DFT results

formula	space group	theory	remark	result
Pd2LaBa	P4/mmm	PET-MAD-S 1.6 (machine-learned potential)	-	volume of the unit cell 107.0 Å³; number of atoms in the cell 4
Co2AgSb4	R-3m	DFT (r2SCAN)	-	unit cell volume (hexagonal axes) 422.6 Å³; number of formula units Z 3
Zr2PbSrO6	Pmm2	MACE-MPA-0 (machine-learned potential)	-	unit cell volume 150.6 Å³; number of atoms in the cell 10
Sc2CoCaSbI4	R3m	r2SCANh	-	conventional cell volume (hexagonal axes) 872.9 Å³; number of formula units Z 3; volume per atom 32.33 Å³
Mo2CP	P63/mmc	hybrid DFT (HSE06)	-	unit cell volume (8 atoms) 99.41 Å³
TlSbTe2	R3m	DFT (r2SCAN)	-	volume of the unit cell (hexagonal axes, Z = 3) 416.4 Å³
NiFeV6	Pm-3	DFT-PBEsol	-	cell volume 97.14 Å³; number of formula units Z 1; volume per atom 12.14 Å³
Sc2In2Al2GaN7	Cm	PET-MAD-S 1.6+D3(BJ) (machine-learned potential)	-	conventional cell volume (Z = 2) 293.9 Å³
Na3F2Cl	C2/c	DFT (r2SCAN)	-	unit-cell volume (24 atoms) 376.4 Å³
Mo3RhPt2	P4/mmm	PET-OMat-S (machine-learned potential)	-	unit cell volume (6 atoms) 90.94 Å³
ZrHfCN	P-6m2	MACE-MPA-0 (machine-learned potential)	-	conventional cell volume 100.2 Å³; number of atoms in the cell 8
NbCoSi	F-43m	DFT-PBEsol	-	unit cell volume 172.8 Å³; number of formula units Z 4; volume per atom 14.40 Å³
Ga2BP3	P3m1	hybrid DFT (HSE06)	-	unit-cell volume 104.3 Å³; number of atoms in the cell 6
pyrite-type SiP2	Pa-3	vdW-DF-cx	-	volume of the conventional unit cell (12 atoms) 186.6 Å³; volume per atom 15.55 Å³
CuInTe2	Pmn21	r2SCAN+rVV10	-	unit cell volume 239.3 Å³; number of formula units Z 2; volume per atom 29.91 Å³
Ga3Au2Y2	C2/m	DFT (r2SCAN)	-	unit cell volume 278.3 Å³; number of atoms in the cell 14
ordered InP0.4As0.6	I-4m2	optB86b-vdW	-	unit cell volume 554.6 Å³; number of atoms in the cell 20
WNb2CN2	Amm2	optB88-vdW	-	unit cell volume 130.7 Å³; number of atoms in the cell 12
hexagonal nickel selenide	-	r2SCAN+rVV10	-	unit-cell volume (4 atoms) 60.26 Å³
CsSbP2	Fd-3m	SevenNet-l3i5 (machine-learned potential)	-	conventional cell volume (32 atoms) 1373 Å³
HfSiC2	P63mc	DFT-PBE	-	unit cell volume (Z = 2) 107.1 Å³
CuBa2O3	Immm	r2SCAN+U	-	unit-cell volume 204.6 Å³; number of formula units Z 2
CoMgLi2N2	R3m	PET-OMat-S (machine-learned potential)	not the ground state	volume of the conventional unit cell (hexagonal axes, 18 atoms) 174.5 Å³; volume per atom 9.694 Å³
CoNi	Pm-3m	EAM (force field)	-	volume of the conventional unit cell (2 atoms) 22.12 Å³
Zn2PtTa4	P6222	DFT (r2SCAN)	-	unit cell volume 339.8 Å³; number of formula units Z 3
Mo3W2Al4	P-3m1	SOGGA	-	unit cell volume (9 atoms) 134.9 Å³; volume per atom 14.99 Å³
Bi2Na2O2SSe	Cm	SevenNet-0 (machine-learned potential)	-	unit cell volume 949.9 Å³; number of atoms in the cell 48
CrZrV2N4	Pmmm	HISS	-	volume of the unit cell 79.61 Å³; number of formula units Z 1; volume per atom 9.951 Å³
Cd3ZnTe2Se2	Fmm2	PET-MAD-S 1.6 (machine-learned potential)	-	unit cell volume 967.4 Å³; number of formula units Z 4
cadmium stannate (Cd2SnO4)	Pbam	r2SCAN0	-	cell volume 173.6 Å³; number of formula units Z 2
TaPt5	Cmmm	DFT (r2SCAN)	-	unit cell volume (Z = 2) 186.6 Å³
CoNi2PdGe4	Pm	PET-OMat-S (machine-learned potential)	-	volume of the unit cell (8 atoms) 114.1 Å³